Simulation summary

Within DFT (r2SCAN), amorphous Ta2O5-TeO2 (molar ratio 34.2:65.8) (remark: a learned potential made the glass) is found to have a static dielectric constant of 21.480.

Within DFT (r2SCAN), amorphous In2O3-WO3-ZnO (molar ratio 46:29.2:24.8) (remark: a learned potential made the glass) is found to have a static dielectric constant of 18.080.

amorphous Hf0.64Al0.36O1.3N0.35 was studied in DFT (r2SCAN) (remark: a learned potential made the glass), where its static dielectric constant equals 17.4.

amorphous Si0.75Al0.25O0.4N0.98 was studied in DFT (r2SCAN) (remark: a learned potential made the glass), where its static dielectric constant equals 8.152.

amorphous SiO2-La2O3 (molar ratio 84.4:15.6) was studied in DFT (r2SCAN) (remark: a learned potential made the glass), where its static dielectric constant equals 8.85.

Within DFT (r2SCAN), amorphous Hf53Lu30Y17 oxide (remark: a learned potential made the glass) is found to have a static dielectric constant of 18.043.

amorphous HfO2-La2O3-Al2O3 (molar ratio 74.2:15.1:10.7) was studied in DFT (r2SCAN) (remark: a learned potential made the glass), where its static dielectric constant equals 19.200.

amorphous B56N44 (2.359 g/cc) was studied in DFT (r2SCAN) (remark: a learned potential made the glass), where its static dielectric constant equals 7.603.

Within DFT (r2SCAN), amorphous Si73Al27 oxynitride with 63% N (remark: a learned potential made the glass) is found to have a static dielectric constant of 7.84.

Within DFT (r2SCAN), amorphous Ge30Te59Se11 (remark: a learned potential made the glass) is found to have a static dielectric constant of 23.2.

amorphous In2O3-ZnO-Al2O3-Ga2O3 (molar ratio 25.4:46.2:17.7:10.8) was studied in DFT (r2SCAN) (remark: a learned potential made the glass), where its static dielectric constant equals 12.6.

Within DFT (r2SCAN), amorphous Zr38Ta22Hf20Ti20 oxide (remark: a learned potential made the glass) is found to have a static dielectric constant of 21.790.

Within DFT (r2SCAN), amorphous Al0.59Hf0.41O1.28N0.28 (remark: a learned potential made the glass) is found to have a static dielectric constant of 13.792.

Within DFT (r2SCAN), amorphous Si0.73Ba0.21Y0.06O0.54N0.81 (remark: a learned potential made the glass) is found to have a static dielectric constant of 10.057.

amorphous La2O3-TiO2 (molar ratio 37:63) was studied in DFT (r2SCAN) (remark: a learned potential made the glass), where its static dielectric constant equals 24.000.

amorphous Al2O3-HfO2 (molar ratio 36.1:63.9) was studied in DFT (r2SCAN) (remark: a learned potential made the glass), where its static dielectric constant equals 12.677.